DFT results

When cubic Ta3TiMn8Ga4 (Pm-3m, #221) is calculated with PBEsol (remark: another spin order may be lower), the net moment is 8.84 μB/formula unit.
We ran r2SCAN on K2Cu3ZnF12 (R-3m) and found that its magnetic moment is 1.52 μB/formula unit.
We ran LDA on tetragonal CoCu2Al3 (P4/mmm, #123) and found that its magnetic moment is 0.00 μB/formula unit.
When orthorhombic La2CuAlO6 (Pmna, #53) is calculated with r2SCAN, the magnetic moment per formula unit is 0.00 μB.
We ran r2SCAN on NiCoS4 (P2/m) and found that its net moment is 3.0 μB/formula unit.
We ran r2SCAN on Sr2ScVO6 (Fm-3m) and found that its magnetic moment per formula unit is 0.00 μB.
When Cu2B3S4 (C2/m) is calculated with r2SCAN, the total spin moment is 0.00 μB per formula unit.
We ran r²SCAN+rVV10 on triclinic ZnNiIn4Al4F30 (P-1, #2) and found that its total spin moment is 0.00 μB per formula unit.
We ran r²SCAN+rVV10 on orthorhombic NbPdGe (Pnma, #62) and found that its magnetic moment per formula unit is 0.00 μB.
We ran r²SCAN+rVV10 on orthorhombic Cu2SnTe2S (Imm2, #44) and found that its net magnetic moment is 0.00 μB per formula unit.
When Si3P2 (P3m1) is calculated with r2SCAN, the net moment per formula unit is 0.00 μB.
We ran PBEsol on LaNiO3 (C2/c) (remark: doubtful) and found that its magnetic moment per formula unit is 0.00 μB.
We ran r2SCAN on cubic Ti2RhIr3Zn2 (Pn-3m, #224) and found that its magnetic moment is 0.00 μB/formula unit.
When rhombohedral RbCrSe2 (R-3m, #166) is calculated with r2SCAN, the magnetic moment is 3.0 μB/formula unit.
We ran r²SCAN+rVV10 on monoclinic SbOF2 (C2/c, #15) and found that its total magnetic moment per formula unit is 0.00 μB.
We ran r²SCAN+rVV10 on Ra2ZnSb2 (Ibam) and found that its total magnetic moment is 0.00 μB/formula unit.
We ran r2SCAN on tetragonal TiZnGa2 (P4_2/mmc, #131) and found that its total spin moment per formula unit is 0.00 μB.
When tetragonal Ca4SnTe5 (I4/m, #87) is calculated with r2SCAN, the net magnetic moment is 0.00 μB per formula unit.
When tetragonal Ti15TaO32 (P-4m2, #115) is calculated with r²SCAN+U, the magnetic moment is 0.00 μB per formula unit.
We ran LDA+SOC on cubic V3Hg (Pm-3n, #223) (remark: another spin order may be lower) and found that its total magnetic moment is 0.96 μB/formula unit.
We ran r²SCAN+U on monoclinic K3Ni5O10 (Cm, #8) and found that its magnetic moment is 0.00 μB/formula unit.
When monoclinic CoPtNi2 (P2/m, #10) is calculated with PBEsol (remark: another spin order may be lower), the total spin moment is 3.33 μB/formula unit.
We ran r2SCAN on tetragonal HfCu2Si2 (P4/nmm, #129) and found that its M_tot per f.u. is 0.00 Bohr magnetons.
We ran r2SCAN on tetragonal ZrNiRh2 (P4/mmm, #123) and found that its net moment is 1.0 μB/formula unit.